First-principles data

* BaPb [Cmcm]: anisotropic Eliashberg theory in PBEsol superconducting temperature by anisotropic Eliashberg theory 0.0 K